Calculated properties

When Ba2SrY2Cu2PtO10 [C2/m] is calculated with Boltzmann equation in the hybrid HSE06, the κC/(κP + κC) at 300 K (phonon BTE, HSE06) is 12.36 % and the phonon ⟨Γ/ω⟩ at 300 K (HSE06, BTE) is 2.27 %.
When orthorhombic GdAlO3 is calculated with Boltzmann equation in the hybrid HSE06, the κC/(κP + κC) at 300 K (phonon BTE, HSE06) is 6.58 % and the phonon ⟨Γ/ω⟩ at 300 K (HSE06, BTE) is 1.78 %.
When orthorhombic HoY7O12 [I2_12_12_1] is calculated with Boltzmann equation in the hybrid HSE06, the κC/(κP + κC) at 300 K (phonon BTE, HSE06) is 6.66 %, the κL,max/κL,min at 300 K (HSE06, BTE) is 1.01, the HSE06 Boltzmann-transport lattice thermal conductivity κl along the poorest-conducting direction at 300 K is 10.31 W m⁻¹ K⁻¹, the HSE06 average phonon linewidth-to-frequency ratio at 300 K is 1.4 % and the average lattice thermal conductivity at 300 K from the Boltzmann transport equation (HSE06) is 10.36 W m⁻¹ K⁻¹.